r²SCAN run on F8 Hg2 In1 Tl1 in P-1 finished: electron density of states mass = 3.7 m_e, effective density of conduction states at 300 K = 1.8e+20 per cm³, distance to the next conduction band = 0.84 eV, hole mass = 2.6 m_e, hole density of states mass = 6.6 m_e, effective density of valence states at 300 K = 4.3e+20 per cm³
G0W0 with the Bethe-Salpeter equation (from r²SCAN) run on Al1 Mg2 Nb1 O6 in R3 finished: energy of the lowest direct exciton by G0W0 and the Bethe-Salpeter equation = 4.97 eV, calculated binding energy of the exciton that the optical gap counts = 1.38 eV